{"compound": "MgScRhSn", "space_group": "F-43m, #216", "method": "HISS", "cell volume V (Z = 4) [Å³]": 294.2, "volume per atom [Å³]": 18.38}
{"compound": "Ba2Cu3O4Cl2", "space_group": "I4/mmm, #139", "method": "PBE", "unit cell volume [Å³]": 443.7, "number of atoms in the cell": 22, "volume per atom [Å³]": 20.17}
{"compound": "IrPtSi2", "space_group": "Pmc21", "method": "r2SCAN", "conventional cell volume [Å³]": 117.1, "number of atoms in the cell": 8}
{"compound": "InGa4Sb5", "space_group": "I-4, #82", "method": "MACE-MPA-0 (machine-learned potential)", "cell volume [Å³]": 619.5, "number of formula units Z": 2, "volume per atom [Å³]": 30.98}
{"compound": "C14H10CuN4O6S2", "space_group": "P-1", "method": "r2SCAN+rVV10", "volume of the conventional unit cell (74 atoms) [Å³]": 819.9}
{"compound": "NiAs-type PtSn", "space_group": "P63/mmc", "method": "HSE06", "volume of the conventional unit cell [Å³]": 80.67, "number of atoms in the cell": 4}
{"compound": "SrMg3Si3", "space_group": "Cmcm", "method": "r2SCAN", "unit cell volume (28 atoms) [Å³]": 616.0, "volume per atom [Å³]": 22.00}
{"compound": "La2Ni8AlSi", "space_group": "Immm, #71", "method": "SevenNet-0 (machine-learned potential)", "unit cell volume [Å³]": 352.6, "number of atoms in the cell": 24}
{"compound": "CaSc2Pt3", "space_group": "P4/mmm", "method": "N12", "conventional cell volume [Å³]": 110.9, "number of formula units Z": 1}
{"compound": "PdSe", "space_group": "R-3m, #166", "method": "r2SCAN+rVV10", "unit cell volume (hexagonal axes, Z = 6) [Å³]": 231.9}
{"compound": "ZnPtF6", "space_group": "R-3", "method": "PBE0", "unit cell volume (hexagonal axes) [Å³]": 312.7, "number of atoms in the cell": 24}
{"compound": "HoRh2", "space_group": "Fd-3m", "method": "r2SCAN", "cell volume (24 atoms) [Å³]": 415.0}
{"compound": "Sm3GaO6", "space_group": "Cmc21, #36", "method": "r2SCAN", "volume of the conventional unit cell [Å³]": 570.0, "number of atoms in the cell": 40}
{"compound": "Cd2ZnS2Te", "space_group": "Cm, #8", "method": "PBEsol", "unit cell volume [Å³]": 309.3, "number of formula units Z": 2}
{"compound": "Mg6SiO8", "space_group": "Fm-3m, #225", "method": "r2SCAN", "conventional cell volume [Å³]": 573.0, "number of formula units Z": 4, "volume per atom [Å³]": 9.550}
{"compound": "SrAu2Al2", "space_group": "I4/mmm, #139", "method": "r2SCAN", "conventional cell volume [Å³]": 215.0, "number of atoms in the cell": 10}